Simulation summary

1. K2Bi2O5 in P1: r2SCAN meta-GGA energy above hull (E_hull) 44 meV atom⁻¹, crystal binding energy relative to isolated atoms 3.61 eV per atom, crystal density 5.44 g/cm³, formation energy with SOC -1.246 eV per atom